Calculated properties

crystal; symmetry; system; functional; remark; result
monoclinic C₁₆H₁₆; P2₁/c; -; r2SCAN+rVV10; -; "electron density-of-states effective mass 2.0 mₑ; effective density of states at the conduction band edge at 300 K 6.8e+19 per cm³; energy separation to the next conduction band 0.24 eV; effective hole mass 2.1 mₑ; valence band DOS mass 3.0 mₑ; N_v at 300 K 1.3e+20 per cm³"
triclinic C₁₇H₁₃F₃O₅S; P1̄; at 0.5 GPa; r2SCAN+D3(BJ); without LO-TO splitting; ω_max(Γ) 3244 1/cm